Simulation summary

orthorhombic perovskite yttrium orthocobaltite, vanadium-for-Co substitution
functional: r²SCAN with HSE06 band edges
zero phonon line (hole capture at charge 0): 2.31 eV
relaxation energy (hole capture at charge 0): 0.76 eV
mean phonon energy (hole capture at charge 0): 59 meV
lower bound on the Huang Rhys factor (hole capture at charge 0): 12.9
classical barrier to nonradiative capture (hole capture at charge 0): 0.79 eV
emission peak if radiative (hole capture at charge 0): 1.55 eV

stannite CuZn2InS4 in I-42m
functional: r²SCAN + spin-orbit coupling
remark: The undoped crystal's own electrons and holes change the coefficient by 10 μV/K or more up to 10¹⁸ per cm³ at 900 K, and the second set's often at heavier doping and lower temperature too. Those values hang on the gap, and on giving electrons and holes the same relaxation time. r2SCAN usually makes a gap too narrow. HSE06 gives these bands a gap of 2.04 eV
undoped conductivity over relaxation time (a, 900 K): 0.0067 ×10¹⁸ per Ω m s
undoped conductivity over relaxation time (c, 900 K): 0.0061 ×10¹⁸ per Ω m s

triclinic CuNa7Te2O10 in P-1, partner: Ag(001)
functional: r²SCAN+rVV10
work of adhesion to Ag(001) by r2SCAN+rVV10: 0.82 J/m²
wetting ratio with Ag(001) by r2SCAN+rVV10: 0.32
energy of the interface with Ag(001) by r2SCAN+rVV10: 1.21 J/m²

tetragonal PtRh4Fe5 in P4/mmm
functional: r²SCAN
elastic constant (C11): 269 GPa
elastic constant (C12): 171 GPa
elastic constant (C13): 201 GPa
elastic constant (C33): 221 GPa
elastic constant (C44): 107 GPa
elastic constant (C66): 99.2 GPa

monoclinic Ba3Sb2S7 in C2/c, at 300 K
functional: r²SCAN+rVV10
median free path (heat carriers): 40 nm
median speed (heat carriers): 1.8 km/s
median lifetime (heat carriers): 16 ps

Cs3TlF4 in R3m, +2% biaxial strain in the (0001) plane
functional: optB88-vdW
volume: 25.4 Å³ per atom

SrCaIr4Ge4 in Cmmm
functional: r²SCAN
lowest optical phonon at the zone centre (negative if imaginary): 77.84 cm⁻¹

Pt7SnSb2 in I4/mmm
functional: r²SCAN
states at Fermi level with spin-orbit coupling: 0.21 per eV per atom